DFT results

When Li7TaO6 in R3 is calculated with r²SCAN, the powder d is 0.74 pm/V, the largest d with pump and harmonic polarised alike is 1.08 pm/V and the Miller ratio is 0.066 pm/V.
We ran r²SCAN on Ba3GeO5 in No. 160 and found that its powder d is 1.55 pm/V, its largest d with pump and harmonic polarised alike is 2.28 pm/V and its Miller ratio is 0.116 pm/V.
We ran r²SCAN on HgCd3Te4 in No. 121 and found that its powder d is 114 pm/V, its largest d with pump and harmonic polarised alike is 156 pm/V and its Miller ratio is 0.250 pm/V.
We ran r²SCAN on GeSiON2 in Cm and found that its powder d is 1.87 pm/V, its largest d with pump and harmonic polarised alike is 2.78 pm/V and its Miller ratio is 0.118 pm/V.
We ran r²SCAN on Ca2CdP2 in No. 36 and found that its powder d is 9.12 pm/V, its largest d with pump and harmonic polarised alike is 14.8 pm/V and its Miller ratio is 0.023 pm/V.
When Li2CdSiO4 in No. 31 is calculated with r²SCAN, the powder d is 0.36 pm/V, the largest d with pump and harmonic polarised alike is 0.57 pm/V and the Miller ratio is 0.042 pm/V.
We ran r²SCAN on BiB2O4(OH) in P31 and found that its powder d is 2.70 pm/V, its largest d with pump and harmonic polarised alike is 3.73 pm/V and its Miller ratio is 0.108 pm/V.
We ran r²SCAN on In3PS3 in No. 31 and found that its powder d is 23.6 pm/V, its largest d with pump and harmonic polarised alike is 35.3 pm/V and its Miller ratio is 0.157 pm/V.
We ran r²SCAN on chalcopyrite-type NaPN2 and found that its powder d is 3.27 pm/V, its largest d with pump and harmonic polarised alike is 4.46 pm/V and its Miller ratio is 0.152 pm/V.
We ran r²SCAN on Ca3Ti2O7 in No. 44 and found that its powder d is 4.54 pm/V, its largest d with pump and harmonic polarised alike is 5.89 pm/V and its Miller ratio is 0.082 pm/V.
We ran r²SCAN on cubic sodium tetraselenophosphate in No. 217 and found that its powder d is 17.7 pm/V, its largest d with pump and harmonic polarised alike is 24.2 pm/V, its refractive index is 2.17 and its Miller ratio is 0.348 pm/V.
We ran r²SCAN on Cu3TaTeS3 in No. 160 and found that its powder d is 11.6 pm/V, its largest d with pump and harmonic polarised alike is 13.2 pm/V and its Miller ratio is 0.069 pm/V.